Computed values

Compound; Space group; Case; Functional; Remark; Result
tetragonal ordered Cd₀.₇₅Zn₀.₂₅Te; I-42m, no. 121; -; HSE06; -; theoretical minimum direct energy gap 1.71 eV
monoclinic Li₃Mg₂AuO₆; C2/m, no. 12; -; r²SCAN; -; "energy above hull (E_hull) 0.0 meV per atom; cohesive energy 4.26 eV/atom; crystal density 5.36 g cm⁻³; E_form (SOC) -1.889 eV/atom"
Sc10Ge3As3; P-62m; -; r²SCAN; -; ΔEf -1.08 eV/atom
triclinic Ba₂MoO₅; P1, no. 1; -; r²SCAN; signs depend on the cell's orientation; "r62 (ionic) -0.91 pm/V; r53 (ionic) -0.44 pm/V; r21 (ionic) 0.20 pm/V; r11 (ionic) -0.17 pm/V; r41 (ionic) -0.03 pm/V; r52 (ionic) 0.14 pm/V"
rhombohedral thallium bismuth telluride (0001)/cubic gallium arsenide (111)B heterostructure; -; -; r2SCAN+rVV10 with HSE06 band edges; -; "valence-band offset (film minus the substrate) -0.466 eV; conduction-band offset (film minus the substrate) -1.58 eV"
orthorhombic Cs₂NaSnSb₂; Ibam, no. 72; -; r2SCAN+rVV10; -; "reflectivity (450 nm) 35 %; reflectivity (550 nm) 32 %; reflectivity (633 nm) 28 %; reflectivity (650 nm) 29 %"
tetragonal Ru₂CoNi₂Al₅; P4mm, no. 99; -; PBEsol; -; ΔEf -0.66 eV/atom
Ge3Te2O12; R-3; -; HSE06; -; "theoretical minimum direct energy gap 4.14 eV; theoretical fundamental gap including spin–orbit effects 4.09 eV; crystal density 4.59 g cm⁻³; E_hull (compound itself excluded from the hull) 18 meV per atom"
rhombohedral TiMo₂C₂; R-3m, no. 166; spin-orbit: if heavy; r²SCAN; -; "logarithmic average phonon frequency ω_log in r2SCAN, including any spin-orbit correction 26.9 meV; intrinsic London penetration depth from r²SCAN, with any correction for spin-orbit coupling 44 nm; ξ0 (clean limit, r2SCAN + any SOC correction) 29 nm; superconducting gap variation across the Fermi surface (r2SCAN, SOC-corrected where applicable) 36 %; r2SCAN λ⟨ω²⟩ with spin-orbit correction where applied 1397 meV²"
orthorhombic Bi₄O₄Se₃; Amm2, no. 38; (010) surface plane; HSE06, as a correction to r2SCAN+rVV10; a learned potential puts a cut that couldn't be used 0.09 J/m² lower; "HSE06 ionization potential of the most stable surface 4.40 eV; E_vac − EC (HSE06) 3.13 eV"
tetragonal Ca₂RuIr₃Ga₄; P-4m2, no. 115; -; r²SCAN; -; "interband imaginary permittivity ε″ at 3 eV 11; interband imaginary permittivity ε″ at 5 eV 4.7"
Ba3Sr3BiSb2Cl3; Cm; -; PET-MAD-S 1.6 (machine-learned potential); -; "Voigt–Reuss–Hill shear modulus 10.87 GPa; Hill Young's modulus EH 28.05 GPa; ω_max(Γ) of the simulation cell 140.8 cm-1; alloy formation enthalpy from the R3m parent compounds BaSrSbCl and BaSrBiCl 1.459 meV per atom; Poisson's ratio (Hill) 0.290; longitudinal sound velocity vl (polycrystalline) 2.864 km s⁻¹"
orthorhombic Y₆CoCu₅; Immm, no. 71; -; r²SCAN; -; "first-neighbor distance r(Y–Cu) 2.94 Å; first-neighbor distance r(Y–Co) 2.97 Å"
tetragonal Sr₂GaNbO₆; I4/m, no. 87; missing strontium atom, in the growth that favours it most; r2SCAN with HSE06 band edges; further charges may be stable; "formation energy at the VBM for charge state +2 2.88 eV; formation energy at the VBM for charge state 0 4.11 eV; formation energy at the VBM for charge state -1 4.62 eV; formation energy at the VBM for charge state -2 5.44 eV"
orthorhombic Cd₅Hg₂S₆Se; Imm2, no. 44; -1% uniaxial strain along [100]; PBEsol; -; lowest Γ-point phonon frequency excluding acoustic modes (imaginary reported as negative) 20.00 cm-1
rhombohedral Pb₃CdSe₂Te₂; R-3m, no. 166; -; PBEsol; -; orientationally averaged effective hole mass (harmonic average) 0.377 m_0
rhombohedral CsRbSrSe₂O₈; R3m, no. 160; -; r²SCAN; -; "lowest Γ-point phonon frequency excluding acoustic modes (imaginary reported as negative) -54.46 cm-1; average electronic part of the relative permittivity 2.702; static refractive index n(0) averaged over directions 1.644; double refraction (ne − no) -0.014"
Co8Zn; I4/mmm; -; r²SCAN; -; "electron occupation of the 3d subshell per cobalt atom 7.8; barycentre of the filled part of the Co 3d band referenced to the Fermi energy -2.84 eV; electron occupation of the 3d subshell per zinc atom 9.9; barycentre of the filled part of the Zn 3d band referenced to the Fermi energy -7.66 eV"
tetragonal HfZr₄N₄; I4/m, no. 87; (001) surface plane; RPBE; -; carbon adsorption energy calculated with the RPBE functional -0.27 eV
orthorhombic CaCu₂In; Pmma, no. 51; -; r²SCAN; -; "shortest Cu–Cu bond length 2.51 Å; first-neighbor distance r(Cu–In) 2.72 Å; first-neighbor distance r(Ca–Cu) 2.87 Å"
hexagonal ordered Mg₂IrSn₀.₅Si₀.₅; P-6m2, no. 187; -; r²SCAN; -; "mean net atomic charge of Mg from Bader analysis 1.56 e; mean net atomic charge of Ir from Bader analysis -3.07 e; mean net atomic charge of Sn from Bader analysis 0.00 e; mean net atomic charge of Si from Bader analysis -0.10 e"
AsSeS; C2/m; -; r2SCAN+rVV10; -; "theoretical band gap energy Eg of the free-standing monolayer 1.21 eV; theoretical minimum vertical band gap of the free-standing layer 1.58 eV"
FrICl2; R-3m; -; r2SCAN+rVV10; -; ΔEf -1.36 eV/atom
antifluorite dimagnesium silicide; -; missing magnesium atom; r2SCAN with HSE06 band edges; -; "(0/-1) thermodynamic transition level above the valence band edge 0.03 eV; (0/-1) thermodynamic transition level below the conduction band edge 0.54 eV; (-1/-2) thermodynamic transition level above the valence band edge 0.10 eV; (-1/-2) thermodynamic transition level below the conduction band edge 0.46 eV"
orthorhombic Zr₅Ga; Cmmm, no. 65; (110) surface plane, outermost layer Zr, subsurface Ga; r²SCAN; -; work function 3.35 eV
rhombohedral ordered BeCd₀.₅Zn₀.₅Se₂; R3m, no. 160; -; PBEsol; -; "orientationally averaged effective hole mass (harmonic average) 0.412 m_0; Voigt–Reuss–Hill shear modulus 30.63 GPa; Hill Young's modulus EH 79.42 GPa; elastic stiffness coefficient c11 103.9 GPa; elastic stiffness coefficient c12 40.43 GPa"
Zr3PdPt2Ga2Al; Amm2; -; r²SCAN; -; "shear elastic modulus 71.9 GPa; Young's modulus 188 GPa; ν 0.31; crystal density 9.83 g cm⁻³; bulk modulus 161 GPa; universal elastic anisotropy (AU) 0.48"
Fe2Pd3Pt2Ni; Pmm2; -; r2SCAN-L; doubtful; DOS within ~0.2 eV of EF 0.830 states/eV per atom
monoclinic ordered Mg₀.₅HgZn₀.₅BeS₃; Cm, no. 8; -; r²SCAN; -; static dielectric constant ε0 10.9
ScCuZn2; Cmcm; -; r²SCAN; -; "shear elastic modulus 38.1 GPa; Young's modulus 102 GPa; ν 0.33; crystal density 6.39 g cm⁻³; bulk modulus 101 GPa; universal elastic anisotropy (AU) 0.83"
tetragonal Zr₅AgIn₂; I4/mcm, no. 140; -; r²SCAN; -; "crystal density 7.42 g cm⁻³; E_hull (compound itself excluded from the hull) 52 meV per atom; cohesive energy 4.76 eV/atom; total DOS at the Fermi energy 0.64 per eV per atom"
Cu2WS4; P-42m; -; r²SCAN; -; "powder SHG coefficient 7.48 pm/V; d_max for E(2ω) ∥ E(ω) 10.2 pm/V; Miller's ratio 0.067 pm/V"